Simulation summary

We ran optB88-vdW on C<sub>22</sub>H<sub>25</sub>Br<sub>2</sub>NO<sub>2</sub>S<sub>2</sub>Pb in P-1, #2 and found that its hole mass (harmonic mean over directions) is 3.980 m_e.

We ran HSE06 on lithium indium telluride (LiInTe<sub>2</sub>) in P-3m1, #164 (ε_[11-20] = -0.75%, uniaxial) and found that its volume is 26.8 Å³/atom.

We ran r2SCAN on lanthanum vanadium nickel oxide (La<sub>2</sub>VNiO<sub>6</sub>) in R-3, #148 (remark: not the ground state) and found that its largest spin moment on one atom is 1.620 μB.

We ran r2SCAN on Sn<sub>3</sub>PS<sub>4</sub>F<sub>3</sub> in R3, #146 and found that its formation energy is -1.20 eV/atom.

When conduction electrons in thorium aluminum carbide (ThAl<sub>4</sub>C<sub>4</sub>) in I4/m, #87 is calculated with r2SCAN+SOC (remark: The undoped crystal's own electrons and holes change the coefficient by 10 μV/K or more up to 10¹⁹ per cm³ at 300 K, up to 10²⁰ at 600 K and up to 10²⁰ at 900 K, and the second set's often at heavier doping and lower temperature too. Those values hang on the gap, and on giving electrons and holes the same relaxation time. r2SCAN usually makes a gap too narrow. HSE06 gives these bands a gap of 0.35 eV), the Seebeck coefficient at 600 K (doping 1e+18 per cm³) is -93 μV/K, the Seebeck coefficient at 600 K (doping 1e+19 per cm³) is -124 μV/K, the Seebeck coefficient at 600 K (doping 1e+20 per cm³) is -192 μV/K and the Seebeck coefficient at 600 K (doping 1e+21 per cm³) is -55 μV/K.

We ran r2SCAN+U+rVV10 on NiI<sub>2</sub>F<sub>2</sub> in Cmmm, #65 and found that its magnetisation is 0.15 T and its spin polarisation at Fermi level is 84 %.

When a v<sub>Ga</sub> center in GaCdON in Pca2<sub>1</sub>, #29 (in equilibrium with the competing phases the host would decompose into) is calculated with r2SCAN with HSE06 band edges, the formation energy with Fermi level at valence band top (charge +3) is 1.55 eV, the formation energy with Fermi level at valence band top (charge +2) is 2.75 eV, the formation energy with Fermi level at valence band top (charge +1) is 3.69 eV and the formation energy with Fermi level at valence band top (charge 0) is 5.33 eV.

We ran r2SCAN on Zr5Ru4Cu in P4/mmm and found that its permittivity at 633 nm (ε1) is 1.9 and its permittivity at 633 nm (ε2) is 23.

When the (110) surface of Ti-V-Mo-Co compound TiVMoCo in P4mm, #99 (4.3 Å thick) is calculated with HSE06, the theoretical band gap is 0.00 eV.

We ran r2SCAN on ZrMnRu2 in P4/mmm and found that its mean interband ε2 from 800 to 2500 nm is 34.

When C17H14FIO2S in P-1 is calculated with r2SCAN+rVV10, the mean Bader charge (C) is 0.05 e, the mean Bader charge (H) is 0.06 e, the mean Bader charge (O) is -1.24 e, the mean Bader charge (S) is 1.34 e, the mean Bader charge (I) is 0.14 e and the mean Bader charge (F) is -0.70 e.

When terbium cobalt germanide (Tb<sub>2</sub>CoGe<sub>2</sub>) in C2/m, #12 is calculated with r2SCAN, the states at the Fermi level per eV per atom of its element (Tb 5d) is 0.46, the states at the Fermi level per eV per atom of its element (Co 3d) is 0.87, the states at the Fermi level per eV per atom of its element (Ge 4s) is 0.014 and the states at the Fermi level per eV per atom of its element (Ge 4p) is 0.21.

We ran r2SCAN on the Pd-Cu-In compound Pd<sub>4</sub>CuIn in C2/m, #12 and found that its plasma frequency is 5.96 eV, its rms Fermi velocity is 7.57 ×10⁵ m/s, its resistivity times mean free path is 10.8 ×10⁻¹⁶ Ω m², its lowest plasma frequency is 5.72 eV, its highest plasma frequency is 6.11 eV and its resistivity times mean free path along best axis is 9.89 ×10⁻¹⁶ Ω m².

We ran r2SCAN+rVV10 on Pnma NiGe(001) on P-62m TaN(10-11) and found that its work of separation is 2.40 J/m², its shortest distance across is 1.90 Å and its contact potential is 0.38 eV.

When barium zirconium tungsten oxide (BaZrWO<sub>6</sub>) in P-31c, #163 is calculated with r2SCAN, the mean Bader basin volume (Ba) is 26.0 Å³, the mean Bader basin volume (Zr) is 10.2 Å³, the mean Bader basin volume (W) is 8.7 Å³ and the mean Bader basin volume (O) is 16.4 Å³.

When Al<sub>3</sub>Ru<sub>2</sub>NiZr<sub>2</sub>Hf in Amm2, #38 is calculated with r2SCAN, the resistivity times mean free path along worst axis is 36.1 ×10⁻¹⁶ Ω m².

When SnCd<sub>2</sub>SiAs<sub>4</sub> in Aem2, #39 is calculated with PET-OMAD-S (machine-learned potential), the shear modulus (Hill average) is 24.31 GPa, the Young's modulus (Hill average) is 63.81 GPa, the highest zone-centre vibration of the computed cell is 386.9 cm⁻¹, the energy relative to the I-4 order is 20.17 meV/atom, the Poisson's ratio (Hill average) is 0.312 and the longitudinal speed of sound in a polycrystal is 4.070 km/s.

When the Co-Cu-Al compound Co<sub>2</sub>Cu<sub>2</sub>Al in I4/mmm, #139 is calculated with PBEsol, the theoretical band gap is 0.00 eV.

When barium palladium tin germanide (Ba<sub>2</sub>Pd<sub>4</sub>SnGe<sub>3</sub>) in P-4m2, #115 is calculated with r2SCAN, the elastic constant (C11) is 125 GPa, the elastic constant (C12) is 46.5 GPa, the elastic constant (C13) is 70.5 GPa, the elastic constant (C33) is 96.4 GPa, the elastic constant (C44) is 33.8 GPa and the elastic constant (C66) is 18.1 GPa.

When ZrAuCu4 in F-43m (+1.6% biaxial strain in the (111) plane) is calculated with r2SCAN, the volume is 14.1 Å³/atom.

When the Co-Ir-Al compound Co<sub>4</sub>IrAl<sub>5</sub> in C2/m, #12 is calculated with PBEsol, the volume is 11.8 Å³/atom.

We ran r2SCAN+rVV10 on CaB<sub>2</sub>C<sub>2</sub> in I4/mcm, #140 and found that its formation energy is -0.44 eV/atom.

We ran r2SCAN on the Ag-Au-Bi compound AgAuBi in F-43m, #216 and found that its permittivity at 633 nm (ε1) is 13 and its permittivity at 633 nm (ε2) is 9.9.

When a Ba<sub>0.5</sub>Sr<sub>0.5</sub>Sn<sub>0.25</sub>Ti<sub>0.75</sub>O<sub>3</sub>/PbTiO<sub>3</sub> heterostructure grown on PbTiO<sub>3</sub>(001) is calculated with a dielectric-dependent hybrid+SOC (remark: this method failed a lab check: barrier for electrons), the electron barrier from the first layer into the second is -0.086 eV.